Calculated properties

crystal & symmetry & functional & unit cell volume [Å³] & number of formula units Z \\
\hline
ZnP2S6 & No. 15 & r²SCAN & 795.2 & 4 \\